DFT results

[r2SCAN+U] potassium manganese oxide K2Mn2O3 [P2_1/c]: C46 = 7.4 GPa
[HSE06] Ba2CoZnO2S2 [P3m1], on the lattice of Sr2CoZnO2S2: largest single-site spin moment (m_max) = 2.564 μ_B, 50th-percentile optical transition energy = 8.559 eV
[r²SCAN] intermetallic Sr2AgAl3 [Cm]: C46 = 9.4 GPa
[r2SCAN+rVV10] Y4Te3S [Cmmm]: ρλ product along the least favorable axis = 69.0 ×10⁻¹⁶ Ω m²
[r²SCAN] intermetallic Ni9RuAl2 [P4/mmm]: slope of ln(magnetic moment) vs. ln(volume) = 1.30, bulk modulus = 207 GPa
[r²SCAN] NaLiSeO4 [I-4]: nearest-neighbour bond length d(Se–O) = 1.65 angstrom, nearest-neighbour bond length d(Li–O) = 1.97 angstrom, nearest-neighbour bond length d(Na–O) = 2.32 angstrom
[r2SCAN + SOC] calcium indium phosphide Ca3In2P4 [Pnnm], conduction electrons: thermoelectric power (TEP) at 900 K with doping of 1e+18 per cubic centimetre = -614 μV K⁻¹, thermoelectric power (TEP) at 900 K with doping of 1e+19 per cubic centimetre = -420 μV K⁻¹, thermoelectric power (TEP) at 900 K with doping of 1e+20 per cubic centimetre = -227 μV K⁻¹, thermoelectric power (TEP) at 900 K with doping of 1e+21 per cubic centimetre = -72 μV K⁻¹
[r2SCAN+rVV10] palladium zirconium telluride PdZr2Te4 [C2/m]: 400–700 nm absorption cross section per volume of a sphere in water in the small-particle limit = 15 μm²/μm³, 700–1350 nm absorption cross section per volume of a sphere in water in the small-particle limit = 7.7 μm²/μm³
[r²SCAN] uranium tungsten silicide U2W3Si4 [P2_1/c]: 6d-projected local density of states at the Fermi level per eV per uranium atom = 0.24, 5f-projected local density of states at the Fermi level per eV per uranium atom = 1.57, 5d-projected local density of states at the Fermi level per eV per tungsten atom = 0.59, 3p-projected local density of states at the Fermi level per eV per silicon atom = 0.092
[HSE06] AlGeSb [P-3m1]: lowest optical-branch frequency at the BZ center (negative for an imaginary mode) = 47.82 cm⁻¹
[PET-OMat-S (machine-learned potential)] Ta2AsP [Imm2], 1 + 1 superlattice: volume per atom = 16.7 Å³ per atom
[HSE06] C10H12I2N2 [P-1]: computed E_g = 3.29 eV
[r²SCAN] Ca3BCNCl2 [Pnma]: frequency of the strongest IR mode = 1555 cm⁻¹, IR intensity of the most intense mode = 2508 km/mol, ΣI_IR = 5949 km/mol, highest polar LO phonon frequency = 1626 cm⁻¹
[r2SCAN+rVV10] KOsOBr4 [C2/m]: CB effective mass m_n* within the layers = 9.9 m0, density of states effective mass for electrons = 6.6 m0, conduction-band effective DOS at 300 K = 4.2e+20 cm⁻³, gap to the next-higher conduction band in the same spin channel = 0.70 eV, m_h* = 1.5 m0, hole effective mass parallel to the layers = 1.4 m0
[r²SCAN] intermetallic Fe3Ni5 [I4/mmm]: net magnetization = 1.55 μB/atom
[r2SCAN+U] NiGeF6 [P-31c]: formation energy relative to the convex hull = 15 meV/atom, density ρ = 4.59 g/cm3
[r2SCAN+rVV10] barium hafnium phosphide Ba4HfP4 [P-43n]: formation energy relative to the convex hull = 0.0 meV/atom, E_coh = 4.64 eV/atom, density ρ = 4.79 g/cm3, spin-orbit-corrected formation energy per atom = -1.336 eV/atom
[HSE06] lead gallium oxide Pb3Ga4O12 [P-1]: computed E_g (direct) = 1.57 eV
[r²SCAN] Ag4BrClF2 [Pmmn]: F 2p electron count per atom (filled states) = 5.7, centroid of the occupied F 2p PDOS (E_VBM = 0) = -3.87 eV
[r²SCAN] Al3BN4 [Cm]: computed E_g = 4.53 eV
[r²SCAN] hafnium zirconium bismuth arsenide HfZrBiAs [P6_3mc]: EFG tensor eigenvalue V_zz for As = 0.84 ×10²¹ V/m², (V_xx − V_yy)/V_zz at the As site = 0.00, size of the As NMR quadrupolar coupling C_Q = 6.30 MHz, frequency of the uppermost As NQR line = 3.15 MHz
[r²SCAN] AgCd2GaO4 [I-42m], at 300 K: third-order force as a percentage of the second-order force for classical thermal displacements = 23, Γ_4ph as a percentage of Γ_total for heat-carrying phonons = 38, percentage of κ_lat carried by phonon coherences = 17
[HSE06 + SOC] Ag2P2O5F2 [C2/c], conduction electrons: maximum PF/τ at 300 K = 2.9 ×10¹⁰ W/(m K² s), maximum PF/τ at 600 K = 8.3 ×10¹⁰ W/(m K² s), maximum PF/τ at 900 K = 15 ×10¹⁰ W/(m K² s)
[r2SCAN+rVV10 shifted to the HSE06 gap] Cs3RbK4Br8 [R-3m]: ordinary refractive index at 589 nm = 1.64, refractive index at 589 nm for light polarized along c = 1.65